Computed values

r²SCAN+rVV10 gives Pb(100) on a bcc W(100) substrate a W_sep of 3.09 J/m2, a minimum distance across the interface d_min of 2.85 angstrom and a junction contact potential of -0.558 eV.

r²SCAN+rVV10 gives AlInP2(100) [zincblende (110)] on an InN(11-20) substrate a W_sep of 1.80 J/m2, a minimum distance across the interface d_min of 1.81 angstrom and an interfacial dipole energy of 1.03 eV.

r²SCAN+rVV10 gives Ag(100) on a ZrSi2(010) substrate a W_sep of 2.26 J/m2, a minimum distance across the interface d_min of 2.50 angstrom and a junction contact potential of 0.0876 eV.

r²SCAN+rVV10 gives R-3m Y2C(10-14) on Pmc21 ScAlN2(010) [wurtzite (10-10)] (remark: this method failed a lab check: work of separation) a W_sep of 1.68 J/m2.

r²SCAN+rVV10 predicts that Pd(110) on a RhSi(110) substrate has a W_sep of 4.19 J/m2, a minimum distance across the interface d_min of 2.32 angstrom and a junction contact potential of -0.17 eV.

r²SCAN+rVV10 predicts that Bi2OS2(001) on an orthorhombic SrZrO3(010) substrate has a W_sep of 1.17 J/m2, a minimum distance across the interface d_min of 2.75 angstrom and an interfacial dipole energy of 0.64 eV.

r²SCAN+rVV10 gives BaBr2(100) on an InGaAs2(112) [zincblende (110)] substrate a W_sep of 0.38 J/m2, a minimum distance across the interface d_min of 2.54 angstrom and an interfacial dipole energy of 0.14 eV.

r²SCAN+rVV10 predicts that Sr2In2O5(100) on a BeO(10-10) substrate has a W_sep of 1.05 J/m2, a minimum distance across the interface d_min of 1.55 angstrom and an interfacial dipole energy of 1.00 eV.

r²SCAN+rVV10 predicts that Fm-3m YH2(111) on C2/c Ta2O5(100) (remark: this method failed a lab check: work of separation) has a W_sep of 1.28 J/m2.

r²SCAN+rVV10 gives I4/mcm Ir3Si(101) on Im-3m W(110) a W_sep of 5.96 J/m2, a minimum distance across the interface d_min of 2.46 angstrom and a junction contact potential of 0.206 eV.

r²SCAN+rVV10 gives Li(110) on B-ended VB2(0001) (aluminium diboride structure) a W_sep of 3.68 J/m2, an effective work of adhesion min(W_sep, 2γ_metal) of 1.10 J/m2, a contact angle of 0 degrees and an interface spacing of 1.54 angstrom.

r²SCAN+rVV10 gives AlAs(110) on a cubic CdS(110) substrate a W_sep of 1.62 J/m2, a closest atomic contact across the interface of 2.30 angstrom and a dipole at the interface of 0.12 eV.

In experiments on Ti on Al2O3, the work of adhesion is 2.01 J/m² (single crystal, (0001) face, liquid metal). r²SCAN+rVV10 gives Ti(0001) on top of Al2O3(100) (β-gallia type) (remark: this method failed its lab check) a W_sep of 1.33 J/m2, an effective work of adhesion min(W_sep, 2γ_metal) of 1.33 J/m2 and a contact angle of 116 degrees.

r²SCAN+rVV10 predicts that YGe3(010) on a TiRu(110) substrate, lattice match 2 has a W_sep of 3.71 J/m2, a minimum distance across the interface d_min of 2.43 angstrom and a junction contact potential of 0.323 eV.

r²SCAN+rVV10 gives MoP(10-11) on an AlInAs2(100) [zincblende (110)] substrate (remark: this method failed a lab check: work of separation) a W_sep of 1.85 J/m2.

r²SCAN+rVV10 gives InGaSb2(100) [zincblende (110)] on a cubic CdSe(110) substrate a W_sep of 1.05 J/m2, a closest atomic contact across the interface of 2.65 angstrom and a dipole at the interface of -0.37 eV.

r²SCAN+rVV10 gives Ag(001) on top of Ta-terminated TaN(0001) (tungsten carbide type) a W_sep of 3.47 J/m2, an effective work of adhesion min(W_sep, 2γ_metal) of 2.59 J/m2, a contact angle of 0 degrees and an interface spacing of 2.33 angstrom.

r²SCAN+rVV10 gives Ga(010) on top of TaN-terminated TaN(10−11) (tungsten carbide type) a W_sep of 2.40 J/m2, an effective work of adhesion min(W_sep, 2γ_metal) of 2.40 J/m2 and an interface spacing of 1.95 angstrom.

r²SCAN+rVV10 gives I4mm Pb2ZrTiO6(110) [perovskite (100)] on R3m InGaZnO4(11-20) a W_sep of 1.99 J/m2, a minimum distance across the interface d_min of 1.93 angstrom and an interfacial dipole energy of -0.22 eV.

r²SCAN+rVV10 gives SrAgP(10-10) on a GaAs(111)B substrate, lattice match 2 a W_sep of 0.804 J/m2, a minimum distance across the interface d_min of 2.24 angstrom and an interfacial dipole energy of -1.05 eV.

r²SCAN+rVV10 gives Cu(100) on a FeS2(100) substrate (remark: this method failed a lab check: work of separation) a W_sep of 1.76 J/m2.

r²SCAN+rVV10 gives Pbam Ru5Si3(010) on P-6m2 TaN(10-11), fit 2 a W_sep of 4.83 J/m2, a minimum distance across the interface d_min of 2.08 angstrom and a junction contact potential of 0.222 eV.

r²SCAN+rVV10 predicts that Cmcm CaAg(010) on Im-3m Ta(111) has a W_sep of 2.22 J/m2, a minimum distance across the interface d_min of 2.89 angstrom and a junction contact potential of -1.21 eV.

r²SCAN+rVV10 predicts that P21/c MoO2(010) on P4/mcc TaTe4(100) has a W_sep of 0.349 J/m2, a minimum distance across the interface d_min of 2.64 angstrom and a junction contact potential of -0.0810 eV.